Calculated properties

Crystal, Symmetry, Functional, Result
monoclinic Sc₆BiAs₂P₃, "C2/m, no. 12", r2SCAN, interband contribution to ε_2 at 0.5 eV 8.7; interband contribution to ε_2 at 0.75 eV 6.5; interband contribution to ε_2 at 1 eV 11; interband contribution to ε_2 at 1.25 eV 14; interband contribution to ε_2 at 1.5 eV 14; interband contribution to ε_2 at 2 eV 13
tetragonal SrCu₂Ge₂, "P4/nmm, no. 129", r2SCAN, interband contribution to ε_2 at 0.5 eV 51; interband contribution to ε_2 at 0.75 eV 27; interband contribution to ε_2 at 1 eV 23; interband contribution to ε_2 at 1.25 eV 21; interband contribution to ε_2 at 1.5 eV 16; interband contribution to ε_2 at 2 eV 7.2
tetragonal Zr₂NiGa₈, "P4/mmm, no. 123", r2SCAN, interband contribution to ε_2 at 0.5 eV 131; interband contribution to ε_2 at 0.75 eV 64; interband contribution to ε_2 at 1 eV 37; interband contribution to ε_2 at 1.25 eV 32; interband contribution to ε_2 at 1.5 eV 27; interband contribution to ε_2 at 2 eV 20
monoclinic Ca₂CuTaO₆, "P2₁/m, no. 11", r2SCAN, interband contribution to ε_2 at 3 eV 1.6; interband contribution to ε_2 at 5 eV 2.4